Q: What does r2SCAN with HSE06 band edges give for the point defect H(i) in ordered ZnSe0.2S0.8 (I-4m2, No. 119)?
A: The (+1/-1) thermodynamic transition level above the valence band edge is 1.88 eV and the (+1/-1) thermodynamic transition level below the conduction band edge is 1.16 eV.

Task: estimate the r2SCAN+rVV10 result for rock-salt NdS (100) grown on rhombohedral NaYS2 (10-14).
Answer: shortest interatomic distance across the interface 2.75 Å and interface dipole potential -0.304 eV

Q: What does r²SCAN give for GaZnCuRh (Pmmm, No. 47)?
A: The real part of the dielectric function at 633 nm is -4.8 and the imaginary relative permittivity (2nk) at 633 nm is 7.8.

Q: What does r2SCAN+rVV10 shifted to the HSE06 gap give for DyH6P3O6 (C2/m, No. 12)?
A: The long-wavelength refractive index is 1.61, the optical dielectric constant is 2.58, the index of refraction at 589 nm is 1.62, the birefringence in the long-wavelength limit is 0.031, the Δn at 589 nm is 0.032 and the Abbe number is 58.

Task: estimate the r²SCAN result for kotoite-type Cd3B2O6.
Answer: constant-volume specific heat capacity at 298 K 0.417 J/(g K)

Q: What does r²SCAN give for AuZrHf2N (P4/mmm, No. 123)?
A: The hyperbolic spectral bandwidth Δ(ħω) is 0.00 eV and the average interband ε₂ between 800 and 2500 nm is 17.

Task: estimate the r2SCAN + SOC result for RbHgAuS2 (P2/c).
Answer: spin splitting ΔE_VB 0.00 meV, valence-band spin-splitting coefficient α 0.00 eV Å, spin-splitting energy ΔE (CB) 0.00 meV and spin-splitting strength α in the conduction band 0.00 eV Å

Q: What does r2SCAN+rVV10 with HSE06 band edges give for Nb (110) bonded to ZrO2 (110) (polar orthorhombic hafnia type)?
A: The Schottky barrier height for electrons is 1.48 eV.